Computed values

r²SCAN+rVV10 predicts that Ti(0001)/1L α-In2Se3 (tetrahedral In down) (remark: the sheet didn't stay whole) has a work of adhesion W_adh for rigid separation of 6.194 J/m^2, an interfacial separation d_int of 1.877 Å, a contact work function of 4.578 eV and a vacuum level with the sheet relative to that without it of 0.730 eV. r²SCAN+rVV10 predicts that Cu(111)/1L ZrSe3 (remark: the sheet didn't stay whole) has a work of adhesion W_adh for rigid separation of 1.493 J/m^2, an interfacial separation d_int of 2.326 Å, a contact work function of 4.960 eV and a vacuum level with the sheet relative to that without it of -0.010 eV. r²SCAN+rVV10 predicts that monolayer ZrSe2 on TiSe2 has a work of adhesion W_adh for rigid separation of 0.253 J/m^2, an interfacial separation d_int of 3.37 Å, a contact work function of 5.51 eV and a vacuum level with the sheet relative to that without it of -0.0131 eV. r²SCAN+rVV10 predicts that monolayer GeS on ZrSiTe has a work of adhesion W_adh for rigid separation of 0.301 J/m^2, an interfacial separation d_int of 3.36 Å, a contact work function of 4.91 eV and a vacuum level with the sheet relative to that without it of -0.00233 eV. r²SCAN+rVV10 gives CoSi2(111)/1L ZrSe2 a work of adhesion W_adh for rigid separation of 0.710 J/m^2, an interfacial separation d_int of 2.543 Å, a contact work function of 5.203 eV and a vacuum level with the sheet relative to that without it of -0.181 eV. r²SCAN+rVV10 gives Y(10-10)/1L h-BN a work of adhesion W_adh for rigid separation of 0.802 J/m^2, an interfacial separation d_int of 2.65 Å, a contact work function of 3.451 eV and a vacuum level with the sheet relative to that without it of -0.913 eV. r²SCAN+rVV10 predicts that monolayer MoSSe (S side down) on TaN(100) has a work of adhesion W_adh for rigid separation of 1.71 J/m^2, an interfacial separation d_int of 2.60 Å, a contact work function of 3.14 eV and a vacuum level with the sheet relative to that without it of 0.967 eV. r²SCAN+rVV10 gives monolayer MoTe2 on MoSi2(110) a work of adhesion W_adh for rigid separation of 0.867 J/m^2, an interfacial separation d_int of 2.85 Å and a contact work function of 4.18 eV. r²SCAN+rVV10 gives Ag(110)/1L GeS a work of adhesion W_adh for rigid separation of 0.847 J/m^2, an interfacial separation d_int of 2.389 Å, a contact work function of 4.183 eV and a vacuum level with the sheet relative to that without it of -0.089 eV. r²SCAN+rVV10 gives ZrSiTe/1L PtS2 a work of adhesion W_adh for rigid separation of 0.276 J/m^2, an interfacial separation d_int of 3.411 Å, a contact work function of 4.889 eV and a vacuum level with the sheet relative to that without it of 0.247 eV. r²SCAN+rVV10 predicts that In(001)/1L PdSe2 (remark: the sheet didn't stay whole) has a work of adhesion W_adh for rigid separation of 0.696 J/m^2, an interfacial separation d_int of 2.586 Å, a contact work function of 4.045 eV and a vacuum level with the sheet relative to that without it of 0.519 eV. r²SCAN+rVV10 gives Sc(0001)/1L MoSi2N4 a work of adhesion W_adh for rigid separation of 0.783 J/m^2, an interfacial separation d_int of 2.319 Å, a contact work function of 3.615 eV and a vacuum level with the sheet relative to that without it of -0.301 eV.